Compound & Space group & System & Theory & Result \\
\hline
VRb2SeS2 & C2/m & - & r2SCAN+rVV10 shifted to the HSE06 gap & theoretical onset above band gap 0.18 eV; onset of direct absorption at 10 per μm 3.33 eV; direct absorption at 589 nm 0.00 per μm; efficiency of an ideal solar cell 0.5 μm thick by direct absorption 13.4 % \\
Sr2Ni3Ge5 & Ibam & (010) surface, no spin & r2SCAN & work function 3.67 eV \\
scandium tungsten oxide Sc6WO12 & R-3 & V_Sc, at the chemical potential limit most favorable to the defect & r2SCAN with HSE06 band edges & formation energy with Fermi level at valence band top (charge +3) 1.61 eV; formation energy with Fermi level at valence band top (charge +2) 2.55 eV; formation energy with Fermi level at valence band top (charge +1) 3.70 eV; formation energy with Fermi level at valence band top (charge 0) 5.16 eV; formation energy with Fermi level at valence band top (charge -3) 10.03 eV \\
tetragonal sodium niobate & P4/mbm & - & r2SCAN & electron effective mass 0.47 m_e \\